r²SCAN run on Y3Mg3RhCu2 (P-62m) finished: resistivity times mean free path along worst axis = 21.4 ×10⁻¹⁶ Ω m²
HSE06 run on B2 NiAl (Pm-3m), +1.5% shear strain between [110] and [001] finished: density of states within about 0.2 eV of the Fermi level = 0.300 states/eV per atom, mean Fermi velocity = 9.620 10⁵ m/s, energy relative to the unstrained cell = 1.013 meV/atom, shear stress = 1.832 GPa
r2SCAN+U run on TlPbCeCl6 (P-31c) finished: sizes of spin moments (with spin-orbit coupling, Ce) = 0.98 μB, net spin moment (with spin-orbit coupling) = 0.99 μB per formula unit
GW (G0W0 from HSE06) run on AlHSe (P1), using the GaSeH cell parameters finished: computed smallest direct gap = 4.135 eV
HSE06 run on BiPd4Sn (F-43m) finished: lowest optical phonon at the zone centre (negative if imaginary) = -97.63 cm⁻¹
PBEsol+DMFT run on Hf4MnFeIr2 (P4/mmm), 1 + 1 superlattice finished: largest lasting moment of a d shell in the paramagnet = 0.849 μB, largest instantaneous moment of a d shell = 1.838 μB, mass enhancement of the quasiparticles = 1.904
r²SCAN run on Cr6GaGe5Sc (Pm) finished: mean Bader charge (Sc) = 1.57 e, mean Bader charge (Cr) = 0.46 e, mean Bader charge (Ga) = -0.21 e, mean Bader charge (Ge) = -0.82 e
r2SCAN+rVV10 run on Li4Np3PaTe8 (R-3m) finished: magnetisation = 0.35 T, spin polarisation at Fermi level = 100 %
PBEsol run on (1 0 0)-oriented As4GaIn4Sb surface (I-4m2), 8.6 Å thin film finished: surface electron affinity = 4.08 eV
r²SCAN run on CaGe2O5 (P-1) finished: formation energy = -2.28 eV/atom
r²SCAN run on marcasite-type N2Ru finished: colour CIELAB (L*) = 79, colour CIELAB (a*) = 2, colour CIELAB (b*) = 9, colour CIELAB (C*) = 9
r2SCAN+rVV10 with HSE06 band edges run on Pmc21 InGaN2(010) [wurtzite (10-10)] on P212121 BaSiO3(001), fit 2 finished: valence offset (film less substrate) = 2.19 eV, conduction offset (film less substrate) = -2.68 eV
r²SCAN run on AuIrLa2Mg4 (Amm2) finished: volume = 23.8 Å³/atom
HSE06 run on In3AsSb2 (P-3m1), P-3m1 order with 17% unlike pairs finished: density of states within about 0.4 eV of the Fermi level = 0.428 states/eV per atom
r2SCAN+rVV10 run on CsEuAg2Te4 (P4mm) finished: magnetic moment = 0.83 μB/atom
r²SCAN run on Mg5Ga2Sn (I4/mcm) finished: width of hyperbolic range = 0.00 eV, mean interband ε2 from 800 to 2500 nm = 55
r2SCAN+rVV10 with HSE06 band edges run on P63/mmc MoSe2(0001) on P42/mnm SnO2(101) finished: valence offset (film less substrate) = 2.73 eV, conduction offset (film less substrate) = 1.28 eV
AMSET without the carriers' screening of phonons (r2SCAN's bands fitted to HSE06's, with spin-orbit coupling) run on AlCdSbTe (R3m) finished: share of polar phonons in the pure crystal's scattering of holes at 600 K = 92 %, ratio of the best axis's peak power factor with holes at 600 K by AMSET to the worst axis's at that doping = 1.2, peak power factor with holes at 600 K by AMSET along the best axis = 17.3 μW/(cm K²), conductivity with 10¹⁹ holes per cm³ at 600 K by AMSET = 69 S/cm, mobility with 10¹⁹ holes per cm³ at 600 K by AMSET = 43 cm²/(V s)
r²SCAN run on (1 0 2)-oriented Bi2BrO4Tb surface (P4/mmm), top layer O, then O and Bi finished: outer atoms move out from slab middle (O) = -0.28 Å
r²SCAN run on MgPt3In2 (P2/m) finished: mean Bader charge (Mg) = 1.64 e, mean Bader charge (Pt) = -1.10 e, mean Bader charge (In) = 0.84 e
HSE06 run on AlNaTe2 (I-42d) finished: computed least direct gap = 3.09 eV, computed band gap with spin-orbit coupling = 2.91 eV, computed least direct gap with spin-orbit coupling = 2.91 eV
r2SCAN+rVV10 shifted to the HSE06 gap run on Ca5Sr3Te8 (R-3m) finished: refractive index at long wavelengths = 2.40, electronic permittivity = 5.74, refractive index at 589 nm = 2.57, birefringence at long wavelengths = 0.002, birefringence at 589 nm = 0.003, onset of direct absorption at 1 per μm = 3.28 eV
MACE-MPA-0 (machine-learned potential) run on BaMgO8SSe (R3) finished: transverse speed of sound in a polycrystal = 2.667 km/s, elastic Debye temperature = 366.7 K
HSE06 + SOC run on Sc2SnTe4 (C2/m), electrons finished: Seebeck coefficient at 600 K (doping 1e+18 per cm³) = -156 μV/K, Seebeck coefficient at 600 K (doping 1e+19 per cm³) = -339 μV/K, Seebeck coefficient at 600 K (doping 1e+20 per cm³) = -203 μV/K, Seebeck coefficient at 600 K (doping 1e+21 per cm³) = -66 μV/K
r²SCAN run on Ti3N2O (C2/m), on the lattice of Ti3C2O finished: elastic Debye temperature = 785.5 K
r²SCAN run on Rh2Ti (Pnma) finished: interband ε2 (0.5 eV) = 95, interband ε2 (0.75 eV) = 52, interband ε2 (1 eV) = 44, interband ε2 (1.25 eV) = 43, interband ε2 (1.5 eV) = 36, interband ε2 (2 eV) = 29
r2SCAN+rVV10 run on Bi (Pnma) finished: states at the Fermi level = 0.27 per eV per atom
r²SCAN run on HfCoRuGa (F-43m) finished: computed band gap = 0.00 eV
r²SCAN run on In4PtSc5 (P4/mmm) finished: magnetic moment = 0.03 μB/atom
r²SCAN run on stannite Cu2HgSnSe4 (I-42m), +1.5% uniaxial strain along [110], other dimensions held finished: lowest optical phonon at the zone centre (negative if imaginary) = 36.25 cm⁻¹
HSE03+SOC run on (0 1 0)-oriented Br2F3Tl5 surface (C2/m), 6.4 Å thin film finished: computed smallest direct gap = 2.799 eV
r²SCAN run on Al3Ru2 (I4/mmm) (remark: without LO-TO splitting) finished: highest zone-center phonon = 414 cm-1